Calculated properties

Q: What does DFT (r2SCAN) give for LiNb14O15 [Pmmm]?
A: The density is 6.93 g/cm³, the energy above the convex hull of competing phases is 65 meV atom⁻¹, the cohesive energy is 6.68 eV per atom and the density of states at the Fermi level is 0.33 per eV per atom.

Task: estimate the r2SCAN+rVV10 result for amorphous Si71K29 oxide (remark: a learned potential made the glass).
Answer: density 2.242 g/cm³, E-modulus 39.760 GPa, average cation coordination number 4.718, average nearest-neighbor bond length 2.132 angstrom and formation energy per atom (E_form) -2.845 eV per atom